Simulation summary

Ca2FeNpO6 (P-1, No. 2) | r2SCAN+U | magnetic moment 0.5 Bohr magnetons per atom
Ge2O6Ti (P-31m, No. 162) | LDA | minimum optical phonon frequency ω_min at the Γ point (imaginary modes negative) 148.6 cm-1
HfO4Zr (P-4m2, No. 115) | r2SCAN | conduction-band effective mass parallel to the ab plane 0.75 m_0 | electron effective mass m_e* along the c direction 2.8 m_0
Hf3N2O3 (Cm, No. 8), sulfur dopant on a nitrogen site, 2a position with (x, y, z) = (0.62, 0, 0.69) | r2SCAN with HSE06 band edges | ε(2−/+) − E_v 3.90 eV
Ba3ScHfZrO8F (P4mm) | r2SCAN, harmonic | r2SCAN wavenumber of the lowest Γ-point optical phonon (negative when imaginary) 69 cm-1 | maximum Γ-point phonon frequency ω_max (r²SCAN, no non-analytic term correction) 752 cm-1 | DFT (r2SCAN) frequency of the lowest-lying period-doubling lattice mode (imaginary taken as negative) 40 cm-1 | r2SCAN most negative phonon frequency (0 if no imaginary modes) 0 cm-1 | highest r2SCAN phonon frequency 811 cm-1 | phonon DOS centroid (r2SCAN) 279 cm-1
Au2S3Te (Cc, No. 9) | r2SCAN | directional harmonic mean hole mass ⟨1/m_h*⟩⁻¹ 1.060 m_0 | Hill shear modulus 6.35 GPa | Young's modulus E in the Hill approximation 16.77 GPa | VRH Poisson's ratio 0.320 | polycrystalline longitudinal sound velocity 1.897 km s⁻¹
Ni3B(010) (Pnma) grown on LaNi2(111) (Fd-3m) | r2SCAN+rVV10 | ideal work of separation 4.01 J m-2 | shortest nearest-neighbour distance across the interface 2.32 angstrom | ΔΦ (film relative to the substrate) 2.43 eV
Al3CdN (Pm-3m, No. 221) | HISS | average volume per atom 14 Å³/atom
Ga3In3PSb5 (Pmm2, No. 25), -1.2% isotropic strain within the (001) plane | PBEsol | average volume per atom 23 Å³/atom
FeMnP2Y (I-4m2, No. 119) | r2SCAN | average volume per atom 15 Å³/atom
cubic CsClO4 (F-43m), (210) surface | r2SCAN | specific surface energy 0.1 J m-2
Ag2Ga2MgY2 (P-1, No. 2), C2/m configuration | r2SCAN | average volume per atom 21 Å³/atom
Ni5(SeO3)4Br2 (P-1) | HSE06 | max. abs. magnetic moment per Ni atom (within atomic spheres) 1.71 μ_B
Cd3Se4Zn (P-43m, No. 215) | DD-RSH-CAM with spin-orbit coupling | calculated E_g^dir − E_g (DD-RSH-CAM) 0.00 eV
AlPt2Sc3 (Immm, No. 71), -1% isotropic strain within the (001) plane | r2SCAN | minimum optical phonon frequency ω_min at the Γ point (imaginary modes negative) 61.05 cm-1
Mn2O9V (P21, No. 4) | r2SCAN+U+rVV10 | V_zz(V) -3.13 ×10²¹ V/m² | asymmetry parameter η of the V EFG tensor 0.77 | V quadrupolar coupling constant C_Q (absolute value) 3.94 MHz | highest pure quadrupole resonance frequency of vanadium 0.791 MHz